Calculated properties

[r²SCAN shifted to the HSE06 gap] Dion–Jacobson layered perovskite CsLaTa₂O₇: long-wavelength refractive index = 1.96, optical dielectric constant = 3.86, RI at 589 nm = 2.00, Δn (long-wavelength limit) = 0.052, optical birefringence at 589 nm = 0.050, reciprocal dispersive power = 38
[MACE-MPA-0 (machine-learned potential)] BaSrCaIn2Sb4 (space group P21/m), 2 + 2 superlattice: average volume per atom = 33.7 Å3/atom